Computed values

Al2Hf [Fd-3m, cubic] by r2SCAN -> cell volume V 410.6 Å³, number of formula units Z 8
BaCaO2 [P63/mmc] by PBE -> cell volume V 138.2 Å³, number of formula units Z 2, volume per atom 17.27 Å³
Al2AuSc3 [P4/mmm, tetragonal] by PET-OMat-S (machine-learned potential) -> cell volume V 117.2 Å³, number of formula units Z 1
Al3In2P4Sb [Imm2, orthorhombic] by PBEsol -> cell volume V 478.9 Å³, number of atoms in the cell 20, volume per atom 23.94 Å³
SnAuMg4 [Pnma, orthorhombic] by r2SCAN -> cell volume V (Z = 4) 508.8 Å³, volume per atom 21.20 Å³
CdSiH6 [R-3, rhombohedral] by PBEsol -> cell volume V (hexagonal axes, 24 atoms) 219.2 Å³
ZrHfSr2O6 [P4/mmm, tetragonal] by r2SCAN -> cell volume V 141.2 Å³, number of formula units Z 1
C34H26 [P-1, triclinic] by r²SCAN+rVV10 -> cell volume V 588.6 Å³, number of formula units Z 1
zirconium disilicide (ZrSi2) [P6222, hexagonal] by r2SCAN -> cell volume V 149.6 Å³, number of formula units Z 3
CeAsSb [P4/nmm, tetragonal] by HSE12s+SOC -> cell volume V (6 atoms) 147.2 Å³
OsCs2O2F4 [C2/m, monoclinic] by r²SCAN+D3(BJ)-ATM -> cell volume V (Z = 2) 333.3 Å³
NbTaAs4 [P2/m, monoclinic] by r2SCAN -> cell volume V (12 atoms) 217.6 Å³